When FePd$_{4}$Au$_{3}$ in P4/mmm is calculated with r2SCAN, the elastic constant (C11) is 205 GPa, the elastic constant (C12) is 135 GPa, the elastic constant (C13) is 163 GPa, the elastic constant (C33) is 192 GPa, the elastic constant (C44) is 74.4 GPa and the elastic constant (C66) is 42.5 GPa.
When La12Fe6In in Im-3 is calculated with r2SCAN, the electrons outside the atoms per formula unit is 0.40.
We ran r²SCAN+D3(BJ) on HfS2Br2 in C2/m and found that its hole mass (harmonic mean over directions) is 2.434 m_e.
When C$_{12}$H$_{4}$N$_{2}$S$_{2}$ in P$\bar{1}$ is calculated with rVV10, the theoretical smallest direct gap is 0.337 eV.